{"formula": "tetragonal MoAl8", "sg": "I4/mmm", "xc": "PBEsol+DMFT", "electronic heat capacity coefficient γ [mJ/(mol K²)]": 12.807}
{"formula": "Rh3Sn", "sg": "P63/mmc", "xc": "PBEsol+DMFT", "electronic heat capacity coefficient γ [mJ/(mol K²)]": 10.108}
{"formula": "monoclinic Fe2C2N3H3F5", "sg": "C2/c", "xc": "r2SCAN meta-GGA", "energy above hull [meV/atom]": 98, "cohesive energy [eV/atom]": 4.57, "states at Fermi level [per eV per atom]": 0.17, "unenhanced Sommerfeld coefficient [mJ/(mol K²)]": 6.0, "density [g/cm³]": 2.85}
{"formula": "Sc2HfP", "sg": "Cmcm", "xc": "r2SCAN meta-GGA", "energy above hull [meV/atom]": 57, "cohesive energy [eV/atom]": 5.29, "states at Fermi level [per eV per atom]": 0.66, "unenhanced Sommerfeld coefficient [mJ/(mol K²)]": 6.24, "density [g/cm³]": 6.31, "formation energy with spin-orbit coupling [eV/atom]": -0.835}
{"formula": "monoclinic CoCu2", "sg": "P2/m", "case": "(001) facet, film thickness 12.3 Å", "xc": "PBEsol+DMFT", "electronic heat capacity coefficient γ [mJ/(mol K²)]": 40.47}
{"formula": "Pd3Ga7", "sg": "Im-3m", "xc": "r2SCAN meta-GGA", "energy above hull [meV/atom]": 0.0, "cohesive energy [eV/atom]": 3.64, "states at Fermi level [per eV per atom]": 0.20, "unenhanced Sommerfeld coefficient [mJ/(mol K²)]": 4.8, "density [g/cm³]": 7.92}
{"formula": "cubic Cr3Ir2N", "sg": "P4132", "xc": "r2SCAN meta-GGA", "energy above hull [meV/atom]": 173, "cohesive energy [eV/atom]": 5.20, "states at Fermi level [per eV per atom]": 0.60, "unenhanced Sommerfeld coefficient [mJ/(mol K²)]": 8.52, "density [g/cm³]": 12.33, "formation energy with spin-orbit coupling [eV/atom]": -0.287}
{"formula": "VRh8Ga2", "sg": "C2/m", "xc": "r2SCAN meta-GGA", "energy above hull [meV/atom]": 70, "cohesive energy [eV/atom]": 5.25, "states at Fermi level [per eV per atom]": 0.79, "unenhanced Sommerfeld coefficient [mJ/(mol K²)]": 20.4, "density [g/cm³]": 11.17}
{"formula": "orthorhombic BaZnMnTe3", "sg": "Cmcm", "xc": "r2SCAN+rVV10", "isochoric heat capacity (50 K) [J/(mol K)]": 82.8, "isochoric heat capacity (100 K) [J/(mol K)]": 124.8, "isochoric heat capacity (200 K) [J/(mol K)]": 142.2, "isochoric heat capacity (298 K) [J/(mol K)]": 146.4, "isochoric heat capacity (600 K) [J/(mol K)]": 148.8, "isochoric heat capacity (1000 K) [J/(mol K)]": 149.4}
{"formula": "monoclinic Ta2Ru3CrN6", "sg": "C2/m", "xc": "PBEsol+DMFT", "electronic heat capacity coefficient γ [mJ/(mol K²)]": 37.88}
{"formula": "monoclinic TaRh", "sg": "P2/m", "xc": "PBEsol+DMFT", "electronic heat capacity coefficient γ [mJ/(mol K²)]": 5.114}
{"formula": "tetragonal CaRuC", "sg": "P4/nmm", "xc": "PBEsol+DMFT", "electronic heat capacity coefficient γ [mJ/(mol K²)]": 3.279}
{"formula": "monoclinic diselenium dichloride (Se2Cl2)", "sg": "P21/c", "xc": "r2SCAN+rVV10", "vibrational entropy (50 K) [J/(mol K)]": 38.4, "vibrational entropy (100 K) [J/(mol K)]": 79.6, "vibrational entropy (200 K) [J/(mol K)]": 135.6, "vibrational entropy (298 K) [J/(mol K)]": 172.4, "vibrational entropy (600 K) [J/(mol K)]": 240.0, "vibrational entropy (1000 K) [J/(mol K)]": 290.4}
{"formula": "CoSn2", "xc": "r2SCAN meta-GGA", "volume change on forming from the elements [%]": -17.82, "heat of formation [kJ/mol]": 7.44, "energy above competing phases [kJ/mol]": 9.78, "Young's modulus [GPa]": 160.500, "bulk modulus [GPa]": 116.1, "shear modulus [GPa]": 63.2}
{"formula": "ScNiAs", "sg": "Pnma", "xc": "r2SCAN meta-GGA", "energy above hull [meV/atom]": 0.0, "cohesive energy [eV/atom]": 4.94, "states at Fermi level [per eV per atom]": 0.05, "unenhanced Sommerfeld coefficient [mJ/(mol K²)]": 0.36, "density [g/cm³]": 6.52}
{"formula": "tetragonal Ti5Al2Sb", "sg": "I4/mcm", "xc": "r2SCAN meta-GGA", "energy above hull [meV/atom]": 75, "cohesive energy [eV/atom]": 4.54, "states at Fermi level [per eV per atom]": 0.84, "unenhanced Sommerfeld coefficient [mJ/(mol K²)]": 15.84, "density [g/cm³]": 4.95, "formation energy with spin-orbit coupling [eV/atom]": -0.394}